{"compound": "Sr2Rh3Sn4", "space_group": "Fmmm", "method": "r2SCAN meta-GGA", "interband contribution to ε2 at 0.5 eV": 53, "interband contribution to ε2 at 0.75 eV": 39, "interband contribution to ε2 at 1 eV": 31, "interband contribution to ε2 at 1.25 eV": 25, "interband contribution to ε2 at 1.5 eV": 20, "interband contribution to ε2 at 2 eV": 21}
{"compound": "Pd4Zn8In", "space_group": "Pmm2", "method": "r2SCAN meta-GGA", "interband contribution to ε2 at 3 eV": 9.5, "interband contribution to ε2 at 5 eV": 5.7}
{"compound": "Au2Zn3Sn2", "space_group": "P63/mmc", "method": "r2SCAN meta-GGA", "interband contribution to ε2 at 3 eV": 13, "interband contribution to ε2 at 5 eV": 3.2}
{"compound": "Sc5FeCu4", "space_group": "P4/mmm", "method": "r2SCAN meta-GGA", "interband contribution to ε2 at 3 eV": 8.7, "interband contribution to ε2 at 5 eV": 7.7}
{"compound": "Ca2NbNi3As4", "space_group": "P-4m2", "method": "r2SCAN meta-GGA", "interband contribution to ε2 at 3 eV": 11, "interband contribution to ε2 at 5 eV": 9.3}
{"compound": "Sr2Pt3Zn4Sn", "space_group": "P-4m2", "method": "r2SCAN meta-GGA", "interband contribution to ε2 at 3 eV": 9.3, "interband contribution to ε2 at 5 eV": 4.7}
{"compound": "Mg2Ni4C", "space_group": "I41/amd", "method": "r2SCAN meta-GGA", "interband contribution to ε2 at 0.5 eV": 103, "interband contribution to ε2 at 0.75 eV": 49, "interband contribution to ε2 at 1 eV": 31, "interband contribution to ε2 at 1.25 eV": 30, "interband contribution to ε2 at 1.5 eV": 20, "interband contribution to ε2 at 2 eV": 15}
{"compound": "MgZn4Sn", "space_group": "F-43m", "method": "r2SCAN meta-GGA", "interband contribution to ε2 at 3 eV": 6.3, "interband contribution to ε2 at 5 eV": 1.3}
{"compound": "LaPdAg", "space_group": "P-62m", "method": "r2SCAN meta-GGA", "interband contribution to ε2 at 0.5 eV": 47, "interband contribution to ε2 at 0.75 eV": 46, "interband contribution to ε2 at 1 eV": 36, "interband contribution to ε2 at 1.25 eV": 28, "interband contribution to ε2 at 1.5 eV": 25, "interband contribution to ε2 at 2 eV": 11}
{"compound": "dimolybdenum nitride (Mo2N)", "space_group": "R-3m", "method": "r2SCAN meta-GGA", "interband contribution to ε2 at 3 eV": 30, "interband contribution to ε2 at 5 eV": 14}
{"compound": "CaSiB", "space_group": "P-6m2", "method": "r2SCAN meta-GGA", "interband contribution to ε2 at 0.5 eV": 0.00, "interband contribution to ε2 at 0.75 eV": 0.03, "interband contribution to ε2 at 1 eV": 0.93, "interband contribution to ε2 at 1.25 eV": 4.9, "interband contribution to ε2 at 1.5 eV": 7.7, "interband contribution to ε2 at 2 eV": 4.1}
{"compound": "CaYNi", "space_group": "Cmcm", "method": "r2SCAN meta-GGA", "interband contribution to ε2 at 3 eV": 6.9, "interband contribution to ε2 at 5 eV": 3.5}
{"compound": "Cu3MnO6", "space_group": "Cmmm", "method": "r2SCAN+U", "interband contribution to ε2 at 3 eV": 9.5, "interband contribution to ε2 at 5 eV": 3.3}
{"compound": "ZrTi3Au4", "space_group": "P4mm", "method": "r2SCAN meta-GGA", "interband contribution to ε2 at 3 eV": 15, "interband contribution to ε2 at 5 eV": 9.9}
{"compound": "NbPtAuZn", "space_group": "P4mm", "method": "r2SCAN meta-GGA", "interband contribution to ε2 at 3 eV": 14, "interband contribution to ε2 at 5 eV": 11}
{"compound": "SrLaSe2", "space_group": "P4/mmm", "method": "r2SCAN+rVV10", "interband contribution to ε2 at 3 eV": 0.32, "interband contribution to ε2 at 5 eV": 7.9}
{"compound": "MnPt5Cu2", "space_group": "I4/mmm", "method": "r2SCAN meta-GGA", "interband contribution to ε2 at 3 eV": 15, "interband contribution to ε2 at 5 eV": 5.1}
{"compound": "BaPdZnIn2", "space_group": "P4/nmm", "method": "r2SCAN meta-GGA", "interband contribution to ε2 at 3 eV": 7.0, "interband contribution to ε2 at 5 eV": 4.6}
{"compound": "La2Rh2Ga", "space_group": "C2/c", "method": "r2SCAN meta-GGA", "interband contribution to ε2 at 0.5 eV": 78, "interband contribution to ε2 at 0.75 eV": 48, "interband contribution to ε2 at 1 eV": 33, "interband contribution to ε2 at 1.25 eV": 28, "interband contribution to ε2 at 1.5 eV": 25, "interband contribution to ε2 at 2 eV": 19}
{"compound": "SrAu11Zn", "space_group": "C2/m", "method": "r2SCAN meta-GGA", "interband contribution to ε2 at 0.5 eV": 84, "interband contribution to ε2 at 0.75 eV": 50, "interband contribution to ε2 at 1 eV": 38, "interband contribution to ε2 at 1.25 eV": 32, "interband contribution to ε2 at 1.5 eV": 20, "interband contribution to ε2 at 2 eV": 9.8}
{"compound": "SrRh3Ge2", "space_group": "Imma", "method": "r2SCAN meta-GGA", "interband contribution to ε2 at 0.5 eV": 33, "interband contribution to ε2 at 0.75 eV": 18, "interband contribution to ε2 at 1 eV": 18, "interband contribution to ε2 at 1.25 eV": 20, "interband contribution to ε2 at 1.5 eV": 23, "interband contribution to ε2 at 2 eV": 19}
{"compound": "Y2CuAl", "space_group": "Amm2", "method": "r2SCAN meta-GGA", "interband contribution to ε2 at 0.5 eV": 53, "interband contribution to ε2 at 0.75 eV": 45, "interband contribution to ε2 at 1 eV": 35, "interband contribution to ε2 at 1.25 eV": 31, "interband contribution to ε2 at 1.5 eV": 19, "interband contribution to ε2 at 2 eV": 12}
{"compound": "VNi8B2", "space_group": "C2/m", "method": "r2SCAN meta-GGA", "interband contribution to ε2 at 0.5 eV": 72, "interband contribution to ε2 at 0.75 eV": 53, "interband contribution to ε2 at 1 eV": 52, "interband contribution to ε2 at 1.25 eV": 47, "interband contribution to ε2 at 1.5 eV": 40, "interband contribution to ε2 at 2 eV": 31}
{"compound": "Mg2HfZn9", "space_group": "R-3m", "method": "r2SCAN meta-GGA", "interband contribution to ε2 at 0.5 eV": 118, "interband contribution to ε2 at 0.75 eV": 47, "interband contribution to ε2 at 1 eV": 31, "interband contribution to ε2 at 1.25 eV": 35, "interband contribution to ε2 at 1.5 eV": 38, "interband contribution to ε2 at 2 eV": 26}
{"compound": "BaMgAl2Sn", "space_group": "Imm2", "method": "r2SCAN meta-GGA", "interband contribution to ε2 at 0.5 eV": 38, "interband contribution to ε2 at 0.75 eV": 26, "interband contribution to ε2 at 1 eV": 23, "interband contribution to ε2 at 1.25 eV": 23, "interband contribution to ε2 at 1.5 eV": 21, "interband contribution to ε2 at 2 eV": 23}
{"compound": "ScZr2", "space_group": "P6/mmm", "method": "r2SCAN meta-GGA", "interband contribution to ε2 at 3 eV": 19, "interband contribution to ε2 at 5 eV": 5.9}
{"compound": "CeIrSi3", "space_group": "I4mm", "method": "r2SCAN meta-GGA", "interband contribution to ε2 at 3 eV": 18, "interband contribution to ε2 at 5 eV": 9.4}
{"compound": "Au3SiBi", "space_group": "Imma", "method": "r2SCAN meta-GGA", "interband contribution to ε2 at 3 eV": 12, "interband contribution to ε2 at 5 eV": 5.7}
{"compound": "Ca2Ag3In2", "space_group": "C2/m", "method": "r2SCAN meta-GGA", "interband contribution to ε2 at 0.5 eV": 76, "interband contribution to ε2 at 0.75 eV": 49, "interband contribution to ε2 at 1 eV": 53, "interband contribution to ε2 at 1.25 eV": 38, "interband contribution to ε2 at 1.5 eV": 23, "interband contribution to ε2 at 2 eV": 12}
{"compound": "Ag2Au9Ge", "space_group": "P4/mmm", "method": "r2SCAN meta-GGA", "interband contribution to ε2 at 0.5 eV": 160, "interband contribution to ε2 at 0.75 eV": 76, "interband contribution to ε2 at 1 eV": 40, "interband contribution to ε2 at 1.25 eV": 23, "interband contribution to ε2 at 1.5 eV": 16, "interband contribution to ε2 at 2 eV": 11}
{"compound": "Ge3Te4", "space_group": "C2/m", "method": "r2SCAN+rVV10", "interband contribution to ε2 at 3 eV": 26, "interband contribution to ε2 at 5 eV": 8.4}
{"compound": "ScMgGa3", "space_group": "Cmcm", "method": "r2SCAN meta-GGA", "interband contribution to ε2 at 3 eV": 22, "interband contribution to ε2 at 5 eV": 6.7}